Simulation summary

Q: What does DFT-r2SCAN give for Al1 Ga1 La2 Ni4 in P-3m1, #164?
A: The permittivity at 633 nm (ε1) is -2.2 and the permittivity at 633 nm (ε2) is 18.

Task: estimate the r²SCAN+rVV10 result for K3AgAu2Cl9 in P-3m1.
Answer: permittivity at 633 nm (ε1) -1.2 and permittivity at 633 nm (ε2) 0.95

Q: What does DFT-r2SCAN give for Ge4 Ir2 Th3 in C2/m, #12?
A: The permittivity at 633 nm (ε1) is 5.7 and the permittivity at 633 nm (ε2) is 17.

Q: What does DFT-r2SCAN give for Co6 Ni1 Rh1 in P-6m2, #187?
A: The permittivity at 633 nm (ε1) is -10 and the permittivity at 633 nm (ε2) is 38.

Q: What does DFT-r2SCAN give for Ca3 Ga2 Ge2 in Immm, #71?
A: The permittivity at 633 nm (ε1) is 13 and the permittivity at 633 nm (ε2) is 12.

Q: What does DFT-r2SCAN give for Ag5 Ga5 Sr2 in Pmmm, #47?
A: The permittivity at 633 nm (ε1) is -8.1 and the permittivity at 633 nm (ε2) is 16.